First-principles data

With DFT-r2SCAN, we obtain for Sc4GeCSb (#63) an E_above_hull of 9 meV/atom, a cohesive energy per atom of 5.24 eV per atom, a density of states at the Fermi level of 0.68 per eV per atom, an unrenormalised electronic heat capacity coefficient of 11.27 mJ/(mol K²), a density of 4.59 g cm⁻³ and a ΔE_f with SOC of -0.932 eV per atom.
Calculations on Ca3Pd4Sn7 intermetallic (#12) with DFT-r2SCAN yield an E_above_hull of 48 meV/atom, a cohesive energy per atom of 3.87 eV per atom, a density of states at the Fermi level of 0.41 per eV per atom, an unrenormalised electronic heat capacity coefficient of 13.7 mJ/(mol K²), a density of 7.14 g cm⁻³ and a ΔE_f with SOC of -0.616 eV per atom.
With DFT-r2SCAN, we obtain for yttrium rhodium germanide (Y3Rh2Ge4) (#12) an E_above_hull of 11 meV/atom, a cohesive energy per atom of 5.27 eV per atom, a density of states at the Fermi level of 0.51 per eV per atom, an unrenormalised electronic heat capacity coefficient of 10.80 mJ/(mol K²) and a density of 7.13 g cm⁻³.
Calculations on Sc2PtAu (Pmc21) with DFT-r2SCAN yield an E_above_hull of 8 meV/atom, a cohesive energy per atom of 5.37 eV per atom, a density of states at the Fermi level of 0.64 per eV per atom, an unrenormalised electronic heat capacity coefficient of 6.04 mJ/(mol K²), a density of 10.37 g cm⁻³ and a ΔE_f with SOC of -1.095 eV per atom.
With DFT-r2SCAN, we obtain for Mg3InSn2 intermetallic (#65) an E_above_hull of 93 meV/atom, a cohesive energy per atom of 2.44 eV per atom, a density of states at the Fermi level of 0.39 per eV per atom, an unrenormalised electronic heat capacity coefficient of 5.46 mJ/(mol K²), a density of 5.08 g cm⁻³ and a ΔE_f with SOC of -0.102 eV per atom.
With DFT-r2SCAN, we obtain for Sc2Pd2Sn (R-3m) an E_above_hull of 46 meV/atom, a cohesive energy per atom of 4.76 eV per atom, a density of states at the Fermi level of 0.19 per eV per atom, an unrenormalised electronic heat capacity coefficient of 2.30 mJ/(mol K²), a density of 7.64 g cm⁻³ and a ΔE_f with SOC of -0.852 eV per atom.
With DFT-r2SCAN, we obtain for La2Pd4Cu3 intermetallic (#64) an E_above_hull of 59 meV/atom, a cohesive energy per atom of 4.53 eV per atom, a density of states at the Fermi level of 0.38 per eV per atom, an unrenormalised electronic heat capacity coefficient of 8.10 mJ/(mol K²) and a density of 9.19 g cm⁻³.
With DFT-r2SCAN, we obtain for TaIrGa (P-6m2) an E_above_hull of 28 meV/atom, a cohesive energy per atom of 6.56 eV per atom, a density of states at the Fermi level of 0.35 per eV per atom, an unrenormalised electronic heat capacity coefficient of 2.49 mJ/(mol K²), a density of 15.99 g cm⁻³ and a ΔE_f with SOC of -0.588 eV per atom.
With DFT-r2SCAN, we obtain for Ti3Au4Zn2 (C2/m) an E_above_hull of 80 meV/atom, a cohesive energy per atom of 3.76 eV per atom, a density of states at the Fermi level of 0.49 per eV per atom, an unrenormalised electronic heat capacity coefficient of 10.44 mJ/(mol K²), a density of 12.01 g cm⁻³ and a ΔE_f with SOC of -0.376 eV per atom.
Calculations on ScPt6Zn5 intermetallic (#65) with DFT-r2SCAN yield an E_above_hull of 10 meV/atom, a cohesive energy per atom of 4.56 eV per atom, a density of states at the Fermi level of 0.25 per eV per atom, an unrenormalised electronic heat capacity coefficient of 7.1 mJ/(mol K²), a density of 14.58 g cm⁻³ and a ΔE_f with SOC of -0.738 eV per atom.
With DFT-r2SCAN, we obtain for Cu7Ag intermetallic (#65) an E_above_hull of 57 meV/atom, a cohesive energy per atom of 3.71 eV per atom, a density of states at the Fermi level of 0.28 per eV per atom, an unrenormalised electronic heat capacity coefficient of 5.36 mJ/(mol K²) and a density of 9.41 g cm⁻³.
With DFT-r2SCAN, we obtain for scandium palladium germanide (Sc2PdGe) (#11) an E_above_hull of 14 meV/atom, a cohesive energy per atom of 4.93 eV per atom, a density of states at the Fermi level of 0.17 per eV per atom, an unrenormalised electronic heat capacity coefficient of 1.60 mJ/(mol K²) and a density of 5.83 g cm⁻³.
Calculations on lanthanum ditelluride (LaTe2) (#129) with r²SCAN+rVV10 yield an E_above_hull of 0.0 meV/atom, a cohesive energy per atom of 4.72 eV per atom, a density of states at the Fermi level of 0.19 per eV per atom, an unrenormalised electronic heat capacity coefficient of 1.35 mJ/(mol K²), a density of 6.86 g cm⁻³ and a ΔE_f with SOC of -1.632 eV per atom. In experiments on it, the density is 6.82 g/cm³ (Fe2As structure).
Calculations on Zr8Pd3Zn intermetallic (#123) with DFT-r2SCAN yield an E_above_hull of 0.0 meV/atom, a cohesive energy per atom of 5.37 eV per atom, a density of states at the Fermi level of 0.59 per eV per atom, an unrenormalised electronic heat capacity coefficient of 16.7 mJ/(mol K²) and a density of 7.68 g cm⁻³.
Calculations on ZrCu8In3 intermetallic (#156) with DFT-r2SCAN yield an E_above_hull of 21 meV/atom, a cohesive energy per atom of 3.77 eV per atom, a density of states at the Fermi level of 0.32 per eV per atom, an unrenormalised electronic heat capacity coefficient of 9.1 mJ/(mol K²) and a density of 8.92 g cm⁻³.
With DFT-r2SCAN, we obtain for Y3Zr4 (P63/m) an E_above_hull of 102 meV/atom, a cohesive energy per atom of 4.92 eV per atom, a density of states at the Fermi level of 1.22 per eV per atom, an unrenormalised electronic heat capacity coefficient of 20.16 mJ/(mol K²) and a density of 5.55 g cm⁻³.